According to r2SCAN, Ba3YBi2O9 in P-3m1 has a density of states at the Fermi level of 0.13 per eV per atom.
At the r2SCAN+rVV10 level, In2BiLaSe4 in P2/m, monoclinic shows a B/G ratio of 2.02, a longitudinal speed of sound of 3.24 km/s, a speed of sound (transverse waves) of 1.77 km/s, a Debye sound velocity vD of 1.97 km/s, a T_Debye of 189 K and an amorphous limit of the lattice thermal conductivity of 0.39 W/(m K).